Crystal  Symmetry  Case  Functional  Remark  Result
rhombohedral Sc8Te4Se3S  R-3m  -  r2SCAN  -  NN Sc–S separation 2.53 Å; NN Sc–Se separation 2.69 Å; NN Sc–Te separation 2.95 Å
tetragonal Sc2Au2CdCu  I4/mmm  -  HISS  -  theoretical electronic band gap 0.00 eV
La2C  R-3m  -  r2SCAN+rVV10  -  L* 76; CIELAB a* -3; CIELAB yellow-blue coordinate b* 9; C* 10
monoclinic AgGaTe3  C2/c  -  r2SCAN+rVV10  -  electron effective mass at 16° from [10−1] 0.22 m_0; electron effective mass at 10° from [101] 0.45 m_0; effective electron mass in the b direction 1.8 m_0
RhCu2Mg3  P4/mmm  -  optB88-vdW  -  average volume per atom 15.4 Å^3/atom
Pd2Cu5Au5  C2/m  -  r2SCAN  -  L* 83; CIELAB a* 1; CIELAB yellow-blue coordinate b* 6; C* 6
La6Sn2Te3S  P-1  K substituting for La (next to 2 S, 1 Sn and 3 Te), 1 in 18  BEEF-vdW  doubtful: it includes the strain energy of another functional's geometry  substitution energy 0.95 eV
hexagonal SmRhSn  P-62m  -  r2SCAN  -  electron–phonon coupling constant λ 0.85; relative contribution of the three lowest phonon branches to λ 26 %; superconducting critical temperature T_c in the absence of 4f moments 5.0 K; superconducting critical temperature T_c in anisotropic theory with 4f magnetism ignored 6.1 K; McMillan superconducting critical temperature in the absence of 4f moments 5.3 K; superconducting T_c^AD with 4f magnetism ignored 5.5 K